Calculated properties

ZnNiF4 in Cmmm by r2SCAN+U -> B/G ratio 2.99, longitudinal speed of sound 5.99 km s⁻¹, transverse speed of sound 2.88 km s⁻¹, mean sound velocity vm 3.24 km s⁻¹, Debye temperature θD 430 K, amorphous limit of the lattice thermal conductivity 1.3 W/mK
SrCa2Cu2Ge2 in R-3m by r²SCAN (remark: metallic, and in good metals electrons carry most of the heat) -> B/G ratio 1.42, longitudinal speed of sound 4.20 km s⁻¹, transverse speed of sound 2.53 km s⁻¹, mean sound velocity vm 2.80 km s⁻¹, Debye temperature θD 291 K, amorphous limit of the lattice thermal conductivity 0.63 W/mK
Ca2IrGa in R3m by r2SCAN+rVV10 (remark: metallic, and in good metals electrons carry most of the heat) -> B/G ratio 3.15, longitudinal speed of sound 3.11 km s⁻¹, transverse speed of sound 1.47 km s⁻¹, mean sound velocity vm 1.65 km s⁻¹, Debye temperature θD 162 K, amorphous limit of the lattice thermal conductivity 0.36 W/mK
CrMn3S8 in R-3m by r2SCAN+rVV10 (remark: metallic, and in good metals electrons carry most of the heat) -> B/G ratio 1.93, longitudinal speed of sound 4.11 km s⁻¹, transverse speed of sound 2.27 km s⁻¹, mean sound velocity vm 2.53 km s⁻¹, Debye temperature θD 286 K, amorphous limit of the lattice thermal conductivity 0.69 W/mK
AgMg8Rh2 in C2/m by r²SCAN (remark: metallic, and in good metals electrons carry most of the heat) -> B/G ratio 2.46, longitudinal speed of sound 4.74 km s⁻¹, transverse speed of sound 2.43 km s⁻¹, mean sound velocity vm 2.73 km s⁻¹, Debye temperature θD 308 K, amorphous limit of the lattice thermal conductivity 0.77 W/mK
ZrCoNiIn in F-43m by r²SCAN (remark: metallic, and in good metals electrons carry most of the heat) -> B/G ratio 1.81, longitudinal speed of sound 5.43 km s⁻¹, transverse speed of sound 3.07 km s⁻¹, mean sound velocity vm 3.41 km s⁻¹, Debye temperature θD 406 K, amorphous limit of the lattice thermal conductivity 1.0 W/mK
NbCo4Cu in F-43m by r²SCAN (remark: metallic, and in good metals electrons carry most of the heat) -> B/G ratio 3.17, longitudinal speed of sound 5.50 km s⁻¹, transverse speed of sound 2.59 km s⁻¹, mean sound velocity vm 2.92 km s⁻¹, Debye temperature θD 378 K, amorphous limit of the lattice thermal conductivity 1.1 W/mK
C13H13NO2 in P21 by r2SCAN+rVV10 -> B/G ratio 2.60, longitudinal speed of sound 3.77 km s⁻¹, transverse speed of sound 1.90 km s⁻¹, mean sound velocity vm 2.13 km s⁻¹, Debye temperature θD 304 K, amorphous limit of the lattice thermal conductivity 0.97 W/mK